GGA-PBEsol predicts that NbPtZn (space group Cmcm, orthorhombic) has a cell volume V (Z = 4) of 189.6 Å³ and a volume per atom of 15.80 Å³.
GGA-PBE predicts that SrPd3Pt2 (space group Cmmm, orthorhombic) has a conventional cell volume of 227.9 Å³ and a number of atoms in the cell of 12.
HSE predicts that Li2Te (space group F-43m) has a unit cell volume (Z = 4) of 249.5 Å³.
GGA-PBE gives Sb2O3 (antimony trioxide) (space group P63, hexagonal) a unit cell volume of 759.8 Å³ and a number of formula units Z of 4.
r²SCAN predicts that MgIn4Sb4S (space group R3m) has a unit cell volume (hexagonal axes) of 990.1 Å³, a number of atoms in the cell of 30 and a volume per atom of 33.00 Å³.
SevenNet-0 (machine-learned potential) gives ScLuAlInO6 (space group R3, rhombohedral) a unit cell volume (hexagonal axes) of 385.0 Å³ and a number of formula units Z of 3.
r²SCAN predicts that Sn8IrW7O32 (space group P1, triclinic) has a unit cell volume of 647.0 Å³, a number of atoms in the cell of 48 and a volume per atom of 13.48 Å³.
Stillinger-Weber (force field) predicts that Cd2SSe (space group Cm, monoclinic) has a volume of the unit cell of 629.4 Å³ and a number of atoms in the cell of 24.